Computed values

| Formula | Symmetry | Theory | dω/dP of the highest-frequency phonon [cm-1/GPa] | Gruneisen parameter of the highest phonon mode | Minimum mode Grüneisen parameter for frequencies at or above 50 cm-1 | Bulk modulus (K) [GPa] |
|---|---|---|---|---|---|---|
| La2ZnPtO6 | P21/c | r2SCAN meta-GGA | 6.5 | 1.67 | -0.95 | 164 |
| NdZn5 | P6/mmm, hexagonal | r2SCAN meta-GGA | 5.1 | 1.91 | 1.2 | 87 |
| Ta4FeP | P4/mcc | r2SCAN meta-GGA | 2.9 | 1.86 | 0.6 | 229 |
| TiVO3 | R-3, rhombohedral | r²SCAN+U | 1.8 | 0.54 | 0.47 | 189 |
| Ir3Si2 | P-3m1, trigonal | r2SCAN meta-GGA | 2.2 | 1.44 | 1.41 | 258 |
| Ba2Mn(OH)6 | P21/c | r²SCAN+U | -6.9 | -0.08 | -0.2 | 44 |
| YGaSi | Imma, orthorhombic | r2SCAN meta-GGA | 9.6 | 1.96 | 1.21 | 87 |